Computed values

According to SevenNet-0 (machine-learned potential), tetragonal Cu2IrZn in P4/mmm has a cell volume V (Z = 1) of 52.09 Å³. At the r2SCAN meta-GGA level, FeAl in P4/mmm shows a volume of the unit cell (Z = 1) of 25.56 Å³ and a volume per atom of 12.78 Å³.